Calculated properties

Task: estimate the r²SCAN result for Y2AuGa (Amm2, no. 38).
Answer: ε″ (interband, 0.5 eV) 24, ε″ (interband, 0.75 eV) 42, ε″ (interband, 1 eV) 26, ε″ (interband, 1.25 eV) 36, ε″ (interband, 1.5 eV) 22 and ε″ (interband, 2 eV) 17

Task: estimate the r²SCAN result for CaInP (P3m1, no. 156).
Answer: formation energy from the elements -0.81 eV per atom

Q: What does PBEsol+DMFT at 600 K give for ScTi2N2 (Immm, no. 71)?
A: The magnetic-ion character at the poorer band edge in DMFT, set to 0 if gapless or if a wide band determines the gap is 0.00 %.

Task: estimate the r2SCAN+rVV10 result for K2ScPuS4 (P2/m, no. 10).
Answer: largest spin magnetic moment in an atom-centered sphere 4.68 μ_B

Q: What does r2SCAN+rVV10 give for fcc nickel(100) on top of B20 PdGa(100)?
A: The work of interfacial separation is 3.80 J m⁻², the shortest interfacial contact distance is 2.35 Å and the Φ(Ni) − Φ(PdGa) is 0.51 eV.

Q: What does r²SCAN give for Zr2TiAgO (P4/mmm)?
A: The CIELAB lightness is 78, the a* (CIELAB colour) is 3, the b* (CIELAB color) is 1 and the colour coordinate C* (CIELAB) is 3.

Task: estimate the MACE-MPA-0 (machine-learned potential) result for Na3Ag3Bi2 (R-3m, no. 166).
Answer: elastic stiffness constant C44 9.66 GPa, Poisson's ratio (Voigt–Reuss–Hill average) 0.306, longitudinal wave velocity of the polycrystalline aggregate 2.572 km/s, polycrystalline shear wave velocity 1.361 km/s and Debye temperature from elastic constants 150.0 K

Q: What does r2SCAN+U give for LiAgPuO4 (Imma, no. 74)?
A: The E_above_hull is 81 meV per atom and the density is 7.36 g/cm3.

Q: What does r2SCAN+SOC give for Sc5Ge3 (P63/mcm, no. 193) (-1.5% biaxial strain in the (0001) plane) (remark: doubtful: the average over energy may be far from the value at the Fermi level itself, and can even change the other way)?
A: The DOS within ~0.4 eV of EF is 0.550 states/eV per atom.

Q: What does r2SCAN+rVV10 give for Pm-3m BaSnO3(100) on P4/nmm ThOTe(001), fit 2?
A: The work of interfacial separation is 0.391 J m⁻², the shortest interfacial contact distance is 3.26 Å and the interfacial dipole is 0.386 eV.

Task: estimate the r²SCAN result for LaIr2SnP (P4/nmm).
Answer: density of states at the Fermi level 0.33 per eV per atom

Task: estimate the r²SCAN result for BaAgF4 (Cmcm, no. 63).
Answer: second-order elastic constant C44 9.4 GPa, second-order elastic constant C55 25.4 GPa and second-order elastic constant C66 4.3 GPa